Simulation summary

| Crystal | Space group | Method | Result |
|---|---|---|---|
| Ag$_{4}$C$_{4}$N$_{4}$TeS$_{3}$ | Pm, #6 | GGA-PBEsol | unit-cell volume (16 atoms) 338.9 Å³ |
| MgCd$_{2}$ZnSe$_{4}$ | P$\bar{4}$2m, #111 | GGA-PBEsol | cell volume V 209.2 Å³; number of formula units Z 1 |
| CdGaBiSe | P6$_{3}$mc, #186 | r²SCAN+rVV10 | volume of the conventional unit cell 239.4 Å³; number of formula units Z 2 |
| double perovskite Rb$_{2}$AgSbCl$_{6}$ | - | CHGNet 0.3.0+D3(BJ) (machine-learned potential) | unit cell volume 1171 Å³; number of formula units Z 4 |
| RbGdPdO3 | C2/m | PBE+U | conventional cell volume 397.0 Å³; number of formula units Z 4 |
| NaMnO$_{2}$ | P$\bar{1}$, #2 | CHGNet 0.3.0 (machine-learned potential) | unit cell volume 45.15 Å³; number of atoms in the cell 4; volume per atom 11.29 Å³ |
| Pb$_{7}$Fe$_{7}$F$_{34}$ | P$\bar{1}$, #2 | r²SCAN+U | volume of the unit cell 684.0 Å³; number of atoms in the cell 48 |
| BaAl$_{2}$S$_{4}$ | Cccm, #66 | GGA-PBEsol | unit cell volume (Z = 4) 698.7 Å³ |
| Y$_{5}$Sb$_{4}$S | C2/m, #12 | r²SCAN | unit-cell volume (Z = 2) 563.0 Å³ |
| Ti3CBi | Cmcm | r²SCAN | unit cell volume 323.4 Å³; number of formula units Z 4 |
| LuSc3Ga2Al2O12 | R3 | SevenNet-0 (machine-learned potential) | conventional cell volume (hexagonal axes, 60 atoms) 640.6 Å³ |
| GaInO$_{3}$ | C2/m, #12 | MACE-MPA-0+D3(BJ) (machine-learned potential) | cell volume V 234.6 Å³; number of atoms in the cell 20; volume per atom 11.73 Å³ |
| TaVN3 | Pnma | r²SCAN | unit cell volume 181.4 Å³; number of formula units Z 4 |
| YAu$_{5}$ | P4/mmm, #123 | MS2 | unit-cell volume 112.5 Å³; number of formula units Z 1 |
| perovskite DyGaO$_{3}$ | - | r²SCAN | volume of the conventional unit cell 218.6 Å³; number of formula units Z 4; volume per atom 10.93 Å³ |
| 6H-Ba$_{3}$InRu$_{2}$O$_{9}$ | - | r²SCAN | volume of the unit cell (Z = 2) 423.3 Å³ |